GFN1-xTB (tight binding) run on trigonal Zr3S2Se4 [P-3m1, #164], +1% biaxial strain in the (0001) plane (remark: doubtful: it relaxed to a cell whose proportions differ from the given one's by over 8%) finished: energy difference ΔE with respect to the unstrained lattice = 1.433 meV/atom, average of the two in-plane principal stresses (tension taken as positive) = 0.946 GPa
r2SCAN+rVV10 run on I-43d Y2C3(110)/C2/m BiSe2(100) interface finished: shortest interatomic distance across the interface = 2.79 Å